Calculated properties

Sc₂Fe₃Si (P6₃/mmc) was studied in DFT-r2SCAN, where its bulk elastic modulus equals 126 GPa.
Zn₂V₃O₈ (R-3m) was studied in r2SCAN+U, where its bulk elastic modulus equals 162 GPa.
Within PET-OMat-S (machine-learned potential), BaAu2Sn2 (P21/m) is found to have a bulk elastic modulus of 56 GPa.
Within DFT-r2SCAN, LaPtSn₂ (P2₁/m) is found to have a bulk elastic modulus of 87 GPa.